Calculated properties

Ni, (100) surface plane, Ni-terminated, with Ni beneath by DFT (r2SCAN) => site-projected magnetic moment of the outermost Ni atoms 0.86 Bohr magnetons
C4H20MnN4O18V6 in P-1, (001) surface plane, terminated by O (out of V2OH), with V, a half-occupied layer of O, O, OH, OH2, CH, V2H (out of V2OH) and CNH beneath by r²SCAN+U+rVV10 => site-projected magnetic moment of the outermost Mn atoms 4.01 Bohr magnetons
Ni(OH)2 in P-3m1, (10-10) surface, ending in OH over Ni by r²SCAN+U+rVV10 => site-projected magnetic moment of the outermost Ni atoms 1.68 Bohr magnetons
CsV(SO4)2 in P-3, (10-10) surface, ending in O over SO by r²SCAN+U => site-projected magnetic moment of the outermost V atoms 1.55 Bohr magnetons
LaFe2Si2 in I4/mmm, (101) surface plane, terminated by a half-occupied layer of La, with Fe beneath by DFT (r2SCAN) => site-projected magnetic moment of the outermost Fe atoms 2.56 Bohr magnetons
CaMnP2O7 in P-1, (010) surface plane, terminated by 3 O, with Ca beneath by r²SCAN+U => site-projected magnetic moment of the outermost Mn atoms 4.23 Bohr magnetons
Eu2BiS4 in Pnma, (001) surface plane, S-terminated, with S and Eu beneath by DFT (r2SCAN) => site-projected magnetic moment of the outermost Eu atoms 6.58 Bohr magnetons
Sr3NiPtO6 in R-3c, (11-20) surface plane, terminated by 2 Sr, with 2 O beneath by r²SCAN+U => site-projected magnetic moment of the outermost Ni atoms 1.69 Bohr magnetons